## B<sub>2</sub>CTe (space group P3m1, trigonal), atomically thin sheet, 3 monolayers
rev-vdW-DF2 results
remark: doubtful
energy of cleavage: 0.57 J m-2

## CdCl2 (space group R-3m), sheet, 2 layers
PBEsol+D3(BJ) results
energy of cleavage: 0.39 J m-2

## diantimony tritelluride (Sb<sub>2</sub>Te<sub>3</sub>) (space group R-3m, rhombohedral), atomically thin sheet, 2 monolayers
DFT-LDA results
energy of cleavage: 0.33 J m-2

## ZrSnSe<sub>4</sub> (space group P2/m, monoclinic), atomically thin sheet, 1 layer thick
PBE+D3(BJ) results
energy of cleavage: 0.39 J m-2